Computed values

At the DFT-PBEsol level, (110) GaAs in contact with Pt shows a log10 of the midgap density of states of 14.62 per eV and cm² and an interfacial work of separation of 4.80 J/m².
At the DFT-PBEsol level, the Rh–AlP–Ge(110) junction with 3 atomic planes of AlP shows a log10 of the midgap density of states of 13.41 per eV and cm² and an interfacial work of separation of 2.05 J/m².
At the DFT-PBEsol level, the La–AlP–Si(110) junction with 2 atomic planes of AlP shows a log10 of the midgap density of states of 14.21 per eV and cm² and an interfacial work of separation of 2.04 J/m².
At the DFT-PBEsol level, Ti on MgS-capped GaAs(110) (cap thickness: 3 atomic layers) shows a log10 of the midgap density of states of 12.55 per eV and cm² and an interfacial work of separation of 1.36 J/m².